Compound & Space group & System & Functional & Remark & Result \\
\hline
RbDyS2 & R-3m & Zr on Dy's site, in the growth that favours it most & r2SCAN+rVV10 with HSE06 band edges & further charges may be stable & formation energy E_f of the defect with charge +1 for a Fermi level at the top of the valence band -2.14 eV; formation energy E_f of the defect with charge 0 for a Fermi level at the top of the valence band 0.30 eV; formation energy E_f of the defect with charge -1 for a Fermi level at the top of the valence band 3.63 eV \\
MoO3 (molybdic oxide) & P63/m, no. 176 & Sb replacing Mo (Sb_Mo), in equilibrium with the competing phases the host would decompose into & r2SCAN with HSE06 band edges & - & formation energy E_f of the defect with charge +2 for a Fermi level at the top of the valence band -0.55 eV; formation energy E_f of the defect with charge +1 for a Fermi level at the top of the valence band 0.67 eV; formation energy E_f of the defect with charge 0 for a Fermi level at the top of the valence band 2.19 eV; formation energy E_f of the defect with charge -1 for a Fermi level at the top of the valence band 4.87 eV \\
La2Pd2O5 & P42/m, no. 84 & N replacing O (N_O), lattice site 8k, frac. coords. 0.2 0.59 0.24, growth environment most conducive to this defect & r2SCAN with HSE06 band edges & - & formation energy E_f of the defect with charge +1 for a Fermi level at the top of the valence band 2.51 eV; formation energy E_f of the defect with charge 0 for a Fermi level at the top of the valence band 3.02 eV; formation energy E_f of the defect with charge -1 for a Fermi level at the top of the valence band 4.64 eV \\
Ge4Se3S & P-1 & interstitial Se, in the growth that favours it most & r2SCAN+rVV10 with HSE06 band edges & further charges may be stable & formation energy E_f of the defect with charge +4 for a Fermi level at the top of the valence band 2.30 eV; formation energy E_f of the defect with charge +3 for a Fermi level at the top of the valence band 1.97 eV; formation energy E_f of the defect with charge +2 for a Fermi level at the top of the valence band 1.65 eV; formation energy E_f of the defect with charge +1 for a Fermi level at the top of the valence band 2.03 eV; formation energy E_f of the defect with charge -2 for a Fermi level at the top of the valence band 3.75 eV \\
Ba2SrWO6 & R-3, no. 148 & H at an interstitial site (H_i), growth conditions giving the lowest defect formation energy & r2SCAN with HSE06 band edges & - & formation energy E_f of the defect with charge +1 for a Fermi level at the top of the valence band -2.07 eV; formation energy E_f of the defect with charge 0 for a Fermi level at the top of the valence band 1.83 eV; formation energy E_f of the defect with charge -1 for a Fermi level at the top of the valence band 6.16 eV \\
Ag2GaBS4 & I-4, no. 82 & S-on-Ga antisite (S_Ga), growth conditions giving the lowest defect formation energy & r2SCAN with HSE06 band edges & - & formation energy E_f of the defect with charge +1 for a Fermi level at the top of the valence band 1.97 eV; formation energy E_f of the defect with charge 0 for a Fermi level at the top of the valence band 2.16 eV; formation energy E_f of the defect with charge -1 for a Fermi level at the top of the valence band 3.18 eV; formation energy E_f of the defect with charge -2 for a Fermi level at the top of the valence band 5.05 eV; formation energy E_f of the defect with charge -3 for a Fermi level at the top of the valence band 7.00 eV \\
Sr3GeO5 & P4/ncc & O vacancy, site 4c at 0.25 0.25 0.21, in the growth that favours it most & r2SCAN with HSE06 band edges & further charges may be stable & formation energy E_f of the defect with charge +2 for a Fermi level at the top of the valence band -4.28 eV; formation energy E_f of the defect with charge +1 for a Fermi level at the top of the valence band -1.37 eV; formation energy E_f of the defect with charge 0 for a Fermi level at the top of the valence band 2.72 eV \\
orthorhombic AIS & - & S vacancy (V_S), 4a site (0.09, 0.13, 0.38), most favorable growth conditions for the defect & r2SCAN with HSE06 band edges & - & formation energy E_f of the defect with charge +2 for a Fermi level at the top of the valence band 0.28 eV; formation energy E_f of the defect with charge +1 for a Fermi level at the top of the valence band 1.74 eV; formation energy E_f of the defect with charge 0 for a Fermi level at the top of the valence band 1.35 eV; formation energy E_f of the defect with charge -1 for a Fermi level at the top of the valence band 3.23 eV; formation energy E_f of the defect with charge -2 for a Fermi level at the top of the valence band 5.33 eV \\